At the r²SCAN+rVV10 level, Ba2Sc2Ge2O (I4/mmm) shows a volume of 24.4 Å^3/atom.